DFT results

r2SCAN gives LaCuAs (lanthanum copper arsenide) in P63/mmc an interband ε2 averaged over 800–2500 nm of 5.6.
r2SCAN gives MgIr2Ge (magnesium iridium germanide) in P4/mmm an interband ε2 averaged over 800–2500 nm of 27.
r2SCAN gives hexagonal Laves phase HfFe2 an interband ε2 averaged over 800–2500 nm of 38.
r2SCAN predicts that Ta5Ga2Al in I4/mcm has an interband ε2 averaged over 800–2500 nm of 38.
r2SCAN predicts that Ca2Cu6P5 (calcium copper phosphide) in I4/mmm has an interband ε2 averaged over 800–2500 nm of 11.
r2SCAN gives NbNiRuGa intermetallic in I-4m2 an interband ε2 averaged over 800–2500 nm of 37.
r2SCAN predicts that La2IrSi2 in C2/m has an interband ε2 averaged over 800–2500 nm of 27.
r2SCAN gives TiWB3 (titanium tungsten boride) in Cmcm an interband ε2 averaged over 800–2500 nm of 43.
r2SCAN gives Cu2Au3Ga in Cmmm an interband ε2 averaged over 800–2500 nm of 22.
r2SCAN+rVV10 gives AuTa2Se6 (gold tantalum selenide) in C2/m an interband ε2 averaged over 800–2500 nm of 10.
r2SCAN predicts that YSc2AuC (yttrium scandium gold carbide) in P4/mmm has an interband ε2 averaged over 800–2500 nm of 17.
r2SCAN predicts that Co2Pt3Cu intermetallic in P4/mmm has an interband ε2 averaged over 800–2500 nm of 43.
r2SCAN gives CoBe2 in Cmcm an interband ε2 averaged over 800–2500 nm of 26.
r2SCAN gives YScGe (yttrium scandium germanide) in P-62m an interband ε2 averaged over 800–2500 nm of 15.
r2SCAN gives HfAlSi (hafnium aluminum silicide) in Cmcm an interband ε2 averaged over 800–2500 nm of 30.
r2SCAN predicts that IrB3 in P63/mmc has an interband ε2 averaged over 800–2500 nm of 10.
r2SCAN predicts that YFeGe (yttrium iron germanide) in I4/mmm has an interband ε2 averaged over 800–2500 nm of 27.
r2SCAN predicts that MnPd5Ag2 intermetallic in I4/mmm has an interband ε2 averaged over 800–2500 nm of 33.
r2SCAN predicts that Sc5HfP6 (scandium hafnium phosphide) in C2/m has an interband ε2 averaged over 800–2500 nm of 6.3.
r2SCAN gives Ca3Au4Sb2 (calcium gold antimonide) in C2/m an interband ε2 averaged over 800–2500 nm of 12.
r2SCAN predicts that Y2Au3InAl4 intermetallic in P-4m2 has an interband ε2 averaged over 800–2500 nm of 27.
r2SCAN gives Hf5B6 in Cmmm an interband ε2 averaged over 800–2500 nm of 23.
r2SCAN gives Sr3Pt2Sn3 in Cmcm an interband ε2 averaged over 800–2500 nm of 22.
r2SCAN predicts that W3Mo4Cr intermetallic in P4/mmm has an interband ε2 averaged over 800–2500 nm of 36.